Computed values

SevenNet-l3i5 (machine-learned potential) predicts that YTiO3 (space group R-3c) has a unit-cell volume (hexagonal axes) of 353.2 Å³ and a number of atoms in the cell of 30. r2SCAN+rVV10 predicts that NaCl-type YbSe has a unit-cell volume (8 atoms) of 193.4 Å³. PET-OMAD-S (machine-learned potential) predicts that ordered BeSe0.5S0.5 (space group P-4m2) has a unit-cell volume of 61.95 Å³ and a number of atoms in the cell of 4. r2SCAN+rVV10 gives stannite-type Cu2ZnGeTe4 a unit-cell volume of 429.1 Å³ and a number of atoms in the cell of 16. r2SCAN+U predicts that FrGdMo2O8 (space group P-3m1) has a unit-cell volume (Z = 1) of 268.8 Å³. r2SCAN+rVV10 predicts that Sr5Al2Sb6 (space group Pbam) has a unit-cell volume (26 atoms) of 846.6 Å³. r2SCAN predicts that MgCN2 (space group P63/mmc) has a unit-cell volume of 86.39 Å³ and a number of atoms in the cell of 8. SevenNet-0 (machine-learned potential) gives rutile VO2 (space group P42/mnm) a unit-cell volume (6 atoms) of 62.31 Å³. r2SCAN gives Cu2Ti3TeP6O24 (space group R3) a unit-cell volume (hexagonal axes) of 1374 Å³ and a number of formula units Z of 3. r2SCAN gives GePb3C3Sn (space group R3m) a unit-cell volume (hexagonal axes, Z = 3) of 513.2 Å³. PBE+U predicts that Na11Li3Ni2O9 (space group P1) has a unit-cell volume of 333.2 Å³ and a number of formula units Z of 1. PBEsol predicts that Sc2Cd6SnC (space group R3m) has a unit-cell volume (hexagonal axes) of 606.6 Å³, a number of formula units Z of 3 and a volume per atom of 20.22 Å³.